Simulation summary

Crystal  Symmetry  Method  Result
MgZrIrIn  F-43m  LDA  volume of the unit cell (16 atoms) 273.7 Å³
BaPbHf2S6  Pmn21  r2SCAN+rVV10  volume of the unit cell 472.2 Å³; number of formula units Z 2; volume per atom 23.61 Å³
half-Heusler TaFeSb  F-43m  GGA-PBEsol  volume of the unit cell (12 atoms) 204.1 Å³
orthorhombic Bi₂Cs₈S  No. 71  r2SCAN+rVV10  volume of the unit cell (22 atoms) 1062 Å³
PtNi2Si3  R3m  GGA-PBEsol  volume of the unit cell (hexagonal axes, 18 atoms) 242.9 Å³
PtNi3Ge4  P4/mmm  r²SCAN  volume of the unit cell 108.0 Å³; number of formula units Z 1
trigonal ordered ZrS₁.₅Te₀.₅  No. 156  rev-vdW-DF2  volume of the unit cell (6 atoms) 144.6 Å³
Rh  -  GGA-PBEsol  volume of the unit cell 53.97 Å³; number of atoms in the cell 4; volume per atom 13.49 Å³